{"formula": "Sr3MnAs3", "sg": "Pnma", "case": "600 K", "xc": "r2SCAN+rVV10", "frequency at 50% cumulative lattice thermal conductivity [cm^-1]": 42, "frequency at 90% cumulative lattice thermal conductivity [cm^-1]": 96}
{"formula": "Ba2ScAsO6", "sg": "Fm-3m", "case": "600 K", "xc": "r2SCAN", "frequency at 50% cumulative lattice thermal conductivity [cm^-1]": 73, "frequency at 90% cumulative lattice thermal conductivity [cm^-1]": 216}
{"formula": "BaTb2PdO5", "sg": "P4/mbm", "case": "600 K", "xc": "r2SCAN", "frequency at 50% cumulative lattice thermal conductivity [cm^-1]": 64, "frequency at 90% cumulative lattice thermal conductivity [cm^-1]": 364}
{"formula": "Be4Te3Se", "sg": "P-4m2", "case": "at 600 K", "xc": "r2SCAN", "frequency at 50% cumulative lattice thermal conductivity [cm^-1]": 79, "frequency at 90% cumulative lattice thermal conductivity [cm^-1]": 130}
{"formula": "SrMnSbO6", "sg": "P312", "case": "at 300 K", "xc": "r2SCAN+U", "frequency at 50% cumulative lattice thermal conductivity [cm^-1]": 62, "frequency at 90% cumulative lattice thermal conductivity [cm^-1]": 150}
{"formula": "Ba2AuScO4", "sg": "P4/mmm", "case": "300 K", "xc": "r2SCAN", "frequency at 50% cumulative lattice thermal conductivity [cm^-1]": 63, "frequency at 90% cumulative lattice thermal conductivity [cm^-1]": 347}
{"formula": "Ni3PtO2(BO3)2", "sg": "C2/m", "case": "300 K", "xc": "r2SCAN+U", "frequency at 50% cumulative lattice thermal conductivity [cm^-1]": 80, "frequency at 90% cumulative lattice thermal conductivity [cm^-1]": 177}
{"formula": "InSiTe3", "sg": "C2/m", "case": "300 K", "xc": "r2SCAN+rVV10", "frequency at 50% cumulative lattice thermal conductivity [cm^-1]": 26, "frequency at 90% cumulative lattice thermal conductivity [cm^-1]": 58}
{"formula": "NdBi2O4Br", "sg": "P4/mmm", "case": "300 K", "xc": "r2SCAN", "frequency at 50% cumulative lattice thermal conductivity [cm^-1]": 55, "frequency at 90% cumulative lattice thermal conductivity [cm^-1]": 257}
{"formula": "Pb2As3O6Br", "sg": "P21/m", "case": "at 300 K", "xc": "r2SCAN", "frequency at 50% cumulative lattice thermal conductivity [cm^-1]": 53, "frequency at 90% cumulative lattice thermal conductivity [cm^-1]": 388}
{"formula": "Sr2TcO4", "sg": "I4/mmm", "case": "600 K", "xc": "r2SCAN", "frequency at 50% cumulative lattice thermal conductivity [cm^-1]": 84, "frequency at 90% cumulative lattice thermal conductivity [cm^-1]": 541}
{"formula": "Sr2SiTe2S2", "sg": "P21/m", "case": "300 K", "xc": "r2SCAN+rVV10", "frequency at 50% cumulative lattice thermal conductivity [cm^-1]": 32, "frequency at 90% cumulative lattice thermal conductivity [cm^-1]": 123}
{"formula": "CuAs2O6", "sg": "C2/m", "case": "at 600 K", "xc": "r2SCAN", "frequency at 50% cumulative lattice thermal conductivity [cm^-1]": 90, "frequency at 90% cumulative lattice thermal conductivity [cm^-1]": 346}
{"formula": "orthorhombic SrRuO3", "case": "600 K", "xc": "r2SCAN", "frequency at 50% cumulative lattice thermal conductivity [cm^-1]": 74, "frequency at 90% cumulative lattice thermal conductivity [cm^-1]": 542}
{"formula": "Na2MoO4", "sg": "Fd-3m", "case": "at 300 K", "xc": "r2SCAN", "frequency at 50% cumulative lattice thermal conductivity [cm^-1]": 70, "frequency at 90% cumulative lattice thermal conductivity [cm^-1]": 277}
{"formula": "ZrSeS2", "sg": "P21/m", "case": "600 K", "xc": "r2SCAN+rVV10", "frequency at 50% cumulative lattice thermal conductivity [cm^-1]": 56, "frequency at 90% cumulative lattice thermal conductivity [cm^-1]": 152}
{"formula": "B2 MnNi", "sg": "Pm-3m", "case": "300 K", "xc": "r2SCAN", "frequency at 50% cumulative lattice thermal conductivity [cm^-1]": 154, "frequency at 90% cumulative lattice thermal conductivity [cm^-1]": 226}
{"formula": "LaYbO3", "sg": "Pnma", "case": "at 300 K", "xc": "r2SCAN", "frequency at 50% cumulative lattice thermal conductivity [cm^-1]": 44, "frequency at 90% cumulative lattice thermal conductivity [cm^-1]": 171}
{"formula": "Ir3Sn7", "sg": "Im-3m", "case": "at 600 K", "xc": "r2SCAN", "frequency at 50% cumulative lattice thermal conductivity [cm^-1]": 45, "frequency at 90% cumulative lattice thermal conductivity [cm^-1]": 109}
{"formula": "Bi8Se9", "sg": "R-3m", "case": "300 K", "xc": "r2SCAN+rVV10", "frequency at 50% cumulative lattice thermal conductivity [cm^-1]": 34, "frequency at 90% cumulative lattice thermal conductivity [cm^-1]": 94}
{"formula": "double perovskite Cs2NaInF6", "case": "300 K", "xc": "r2SCAN", "frequency at 50% cumulative lattice thermal conductivity [cm^-1]": 37, "frequency at 90% cumulative lattice thermal conductivity [cm^-1]": 100}
{"formula": "Ca2MgF6", "sg": "P42/mnm", "case": "600 K", "xc": "r2SCAN", "frequency at 50% cumulative lattice thermal conductivity [cm^-1]": 81, "frequency at 90% cumulative lattice thermal conductivity [cm^-1]": 265}
{"formula": "MgCoSnO4", "sg": "Imma", "case": "300 K", "xc": "r2SCAN+U", "frequency at 50% cumulative lattice thermal conductivity [cm^-1]": 64, "frequency at 90% cumulative lattice thermal conductivity [cm^-1]": 144}
{"formula": "CaYRh2Zn", "sg": "Imm2", "case": "at 300 K", "xc": "r2SCAN", "frequency at 50% cumulative lattice thermal conductivity [cm^-1]": 56, "frequency at 90% cumulative lattice thermal conductivity [cm^-1]": 114}